DFT results

LiYPtSi (F4̄3m) by r2SCAN (remark: without LO-TO splitting) -> highest-frequency Γ mode without LO–TO splitting 344 cm^-1
ScMgAl (Imma) by HSE06 -> V/N 20.4 Å^3/atom
NiTiTe₂ (P3̄m1) by r2SCAN+rVV10 -> net magnetization 0.01 μB/atom
Fe₅Co₃PdNi (P4mm) by PBEsol -> C44 126.5 GPa, largest on-site spin moment 2.829 μ_B, isotropic Poisson ratio (VRH) 0.328, longitudinal sound velocity vl (polycrystalline) 5.939 km s⁻¹, vt (polycrystal) 3.002 km s⁻¹, ΘD (elastic) 444.7 K
Hf4CN3 (Pm-3m) by PBEsol + spin-orbit coupling -> intraband plasma frequency Ωp 7.4 eV, square root of the mean-square Fermi velocity 0.96 ×10⁶ m/s, density of states at the Fermi level for both spins 0.26 per eV per atom, electron-phonon coupling strength 0.55, electron–phonon transport coupling constant λtr 0.69, phonon energy at 50% of the integrated transport EPC strength λtr 21 meV
PrIr2Ge2 (P4/nmm) by r2SCAN -> n(Ge 4p) per atom summed over filled states 2.7, centroid of the occupied Ge 4p PDOS (EF = 0) -3.96 eV
AgSnBi (P4/nmm) by r2SCAN -> calculated density 8.822 g/cm3, average nearest-neighbor distance ⟨dNN⟩ 2.960 Å
NbZnIn₂ (P4/mmm) by PBEsol -> ΘD (elastic) 275.5 K
Ca₃Cu₂Zn₂As₄ (P3̄m1), T/K = 300 by r2SCAN -> lattice thermal conductivity κL 4.0 W/(m K), lattice thermal conductivity κ_pure of isotopically pure material 4.0 W/(m K), lattice contribution to the thermal conductivity with 100 nm grains 2.8 W/(m K), phonon thermal diffusivity Dph 2.0 mm²/s, isochoric volumetric heat capacity 1.94 MJ/(m³ K), anharmonic phonon line width in % of frequency (heat-capacity-weighted average) 1.6
FeRh₄CuGa₂ (P4/mmm) by r2SCAN -> bulk elastic modulus 217 GPa
amorphous Ge21Se79 by r2SCAN+rVV10 (remark: a learned potential made the glass) -> mass density (ρ) 4.18 g/cm3
Sc6C2I11 (P-1) by r2SCAN+rVV10 -> density of states effective mass for electrons 11 mₑ, Nc at room temperature 8.7e+20 per cm³, energy of the next same-spin conduction band above the lowest conduction band 0.00 eV, hole density-of-states effective mass 12 mₑ, VB effective density of states at room temperature 1.1e+21 per cm³, ΔE to next VB (same spin) 0.00 eV
CoSi(100)/Tl₂PtCl₆(100) junction by r2SCAN+rVV10 -> shortest interfacial contact distance 2.22 Å, interfacial dipole -0.43 eV
MnPtCu2 (I4/mmm), +1.5% uniaxial strain along [110] by r2SCAN (remark: without LO-TO splitting) -> highest-frequency Γ mode without LO–TO splitting 237 cm^-1
lautite (CuAsS) by r2SCAN -> interband transition threshold 0.44 eV, percentage of solar radiation absorbed by an opaque slab 63 %, visible light transmission (VLT) through a 10 nm film 37 %, hyperbolic window width 0.00 eV, average interband ε₂ between 800 and 2500 nm 6.2
ZnSeO₃ (Pbca), (100) surface plane, outermost layer O, subsurface Se by r2SCAN -> theoretical surface bandgap Eg 4.56 eV
Hf₂PtSe₆ (P3̄m1) by optB88-vdW -> V/N 24.5 Å^3/atom
amorphous Si58Ca33Zr9 oxide by r2SCAN+rVV10 (remark: a learned potential made the glass) -> Cahill–Pohl κ_min at room temperature 1.0 W/(m K), high-T Cahill-Watson-Pohl minimum thermal conductivity 1.2 W/(m K), longitudinal acoustic (LA) sound velocity vLA 5.67 km s⁻¹, shear wave velocity 3.11 km s⁻¹
Pnma GeS(100) on P21/c Bi2O3(010) by r2SCAN+rVV10 with HSE06 band edges -> valence-band edge of GeS above that of Bi₂O₃ 1.95 eV
ErScO₂Te (P2₁/m) by r2SCAN -> n(Er 5d) per atom summed over filled states 1.5, band center ε_5d − E_VBM of occupied Er states -4.54 eV, n(Sc 3d) per atom summed over filled states 1.3, band center ε_3d − E_VBM of occupied Sc states -4.44 eV, n(O 2p) per atom summed over filled states 4.9, band center ε_2p − E_VBM of occupied O states -4.76 eV
A15 Nb₃Ge, (110) surface plane, outermost layer a half layer of Ge, subsurface Nb by r2SCAN -> surface energy γ̄ (mean of top and bottom surfaces) 2.11 J m-2, mean direction-averaged surface stress (tensile positive) 2.4 N/m
AgCuAl₂Se₄ (I4̄2m) by PET-OMat-S+D3(BJ) (machine-learned potential) -> lowest zone-center optical phonon frequency (negative if imaginary) 46.76 cm^-1, lattice thermal conductivity (κxx + κyy + κzz)/3 at room temperature 1.511 W/(m K), basal-plane (⊥ c) lattice thermal conductivity at room temperature 1.788 W/(m K), lattice thermal conductivity parallel to c (300 K) 0.958 W/(m K), κl,avg (300 K, no isotope scattering) 1.523 W/(m K)
Ca₂Ta₂O₇(110)/GaP(110) junction by r2SCAN+rVV10 -> work of separation per unit area 0.86 J m-2, shortest interfacial contact distance 1.96 Å, interfacial dipole -0.88 eV
CsNpBr₆ (R3̄m) by r2SCAN+U -> formation energy per atom -1.51 eV per atom
CrMn₂Ga (Fm3̄m), -1.2% equibiaxial strain in (001) by PET-OMat-S (machine-learned potential) -> lowest zone-center optical phonon frequency (negative if imaginary) 152.8 cm^-1
Na₂Cu₂Si₄O₁₁ (P1̄) by r2SCAN -> elastic stiffness constant C11 173 GPa, elastic stiffness constant C12 48.9 GPa, elastic stiffness constant C13 44.5 GPa, elastic stiffness constant C22 164 GPa, elastic stiffness constant C23 36.3 GPa, elastic stiffness constant C33 91.4 GPa
YMn₄Ga₄Al₄ (I4/mmm) by r2SCAN -> absorptive part of the interband relative permittivity at 0.5 eV 77, absorptive part of the interband relative permittivity at 0.75 eV 46, absorptive part of the interband relative permittivity at 1 eV 38, absorptive part of the interband relative permittivity at 1.25 eV 27, absorptive part of the interband relative permittivity at 1.5 eV 20, absorptive part of the interband relative permittivity at 2 eV 15
Cs₂CaPd₃F₁₂ (R3̄m) by r2SCAN -> magnitude of e²qQ/h at the Ca site 3.84 MHz, highest Ca NQR frequency 0.821 MHz
amorphous Hf₂₀.₄La₇.₆Ti₆.₆O₆₅.₄ by r2SCAN+rVV10 (remark: a learned potential made the glass) -> mass density (ρ) 7.66 g/cm3
Fd-3m SrPd2(110) on Pnma CaTiO3(001) by r2SCAN+rVV10 -> shortest interfacial contact distance 2.40 Å, interfacial dipole -0.0832 eV
MnAg2Au (Pmm2) by r2SCAN -> principal EFG component Vzz at the Mn site 0.66 ×10²¹ V/m², EFG asymmetry parameter η at the Mn site 0.43, magnitude of e²qQ/h at the Mn site 5.30 MHz, highest Mn NQR frequency 1.54 MHz
La2Ru3Si5 (Ibam) by r2SCAN -> mean Bader basin volume V_Bader of La 19.6 Å3, mean Bader basin volume V_Bader of Ru 19.3 Å3, mean Bader basin volume V_Bader of Si 15.4 Å3